Compound & Symmetry & Functional & Remark & Result \\
\hline
L21 TiCo2Al & - & GW (G0W0 from PBEsol) & - & DOS near EF (about ±0.2 eV) 0.393 states/eV per atom; spin polarization near the Fermi level 99.05 % \\
Zr2InN & P63/mmc & r²SCAN & metallic, and in good metals electrons carry most of the heat & κel at 300 K from the Wiedemann–Franz relation 23 W/m-K; B/G 1.66; longitudinal sound velocity 5.90 km/s; transverse speed of sound 3.42 km/s; average sound speed v_avg 3.79 km/s; characteristic Debye temperature Θ 435 K; minimum phonon thermal conductivity 1.1 W/m-K \\